- Al2NP [P3m1]: SevenNet-0 (machine-learned potential) cell volume 59.60 Å³, number of atoms in the cell 4, volume per atom 14.90 Å³
- Mg-Ag-Ga compound MgAg₂Ga₂ [#139]: r2SCAN meta-GGA cell volume 186.7 Å³, number of atoms in the cell 10
- TlAgTe [P4/nmm]: r2SCAN+rVV10 cell volume 172.5 Å³, number of atoms in the cell 6
- La2PdNiSb2 [P-6m2]: PET-OMat-S (machine-learned potential) cell volume (6 atoms) 148.7 Å³
- ferroelectric LiTaO3 [R3c]: HSE06 hybrid DFT cell volume (hexagonal axes) 315.3 Å³, number of atoms in the cell 30, volume per atom 10.51 Å³
- InSiS₃ [#162]: HSE06+D3 cell volume (10 atoms) 207.8 Å³
- aluminum bismuth antimonide Al₂BiSb [#166]: r2SCAN+rVV10 cell volume (hexagonal axes, Z = 6) 744.0 Å³
- Mg2CdZnO4 [C2/m]: DFT (PBEsol) cell volume 166.6 Å³, number of formula units Z 2